DFT results

Formula	Symmetry	System	observed	Functional	Result
Sc2Co3Ga	R-3m	P = 5 GPa	-	HSE06	wavenumber of the lowest-lying optical phonon at the Brillouin zone centre (negative if imaginary) 103.5 cm^-1
h-BN	P6_3/mmc	-0.75% [1-100] uniaxial strain	-	GFN1-xTB (tight binding)	wavenumber of the lowest-lying optical phonon at the Brillouin zone centre (negative if imaginary) 10.13 cm^-1
antiperovskite Gd3AlC	-	(001) biaxial strain, ε = -1.2%	-	SevenNet-0 (machine-learned potential)	wavenumber of the lowest-lying optical phonon at the Brillouin zone centre (negative if imaginary) 54.66 cm^-1
Ta2GaSi	R3m	-	-	r2SCAN	wavenumber of the lowest-lying optical phonon at the Brillouin zone centre (negative if imaginary) 128.0 cm^-1
LuIrF6	R-3	-	-	PBEsol	wavenumber of the lowest-lying optical phonon at the Brillouin zone centre (negative if imaginary) 84.32 cm^-1
Mg3Hf2TiIr3Al3	Imm2	(001) biaxial strain, ε = +0.75%	-	PBEsol	wavenumber of the lowest-lying optical phonon at the Brillouin zone centre (negative if imaginary) 77.60 cm^-1
Ba3SnS4	Pmm2	P = 6 GPa	-	PBEsol	wavenumber of the lowest-lying optical phonon at the Brillouin zone centre (negative if imaginary) 30.36 cm^-1; mean electronic dielectric constant ε_∞ 8.126; direction-averaged n(0) 2.851
chalcopyrite ZnSiP2	I-42d	-	electronic permittivity 9.68 (along c, 300 K, infrared reflectivity), refractive index 3.31 (at 600 nm, in the basal plane, 300 K)	r2SCAN	wavenumber of the lowest-lying optical phonon at the Brillouin zone centre (negative if imaginary) 109.3 cm^-1; mean electronic dielectric constant ε_∞ 9.488; direction-averaged n(0) 3.080
SrMg2P2O8	P-3	-	-	SevenNet-0 (machine-learned potential)	wavenumber of the lowest-lying optical phonon at the Brillouin zone centre (negative if imaginary) 84.10 cm^-1
PbCd3S4	Cm	-	-	PBEsol	wavenumber of the lowest-lying optical phonon at the Brillouin zone centre (negative if imaginary) 32.79 cm^-1
AgCdAsS4	I-4	-	-	PBEsol	wavenumber of the lowest-lying optical phonon at the Brillouin zone centre (negative if imaginary) 51.46 cm^-1
ordered Mg0.25Zn0.75O	P-4m2	-	-	PBEsol	wavenumber of the lowest-lying optical phonon at the Brillouin zone centre (negative if imaginary) 101.1 cm^-1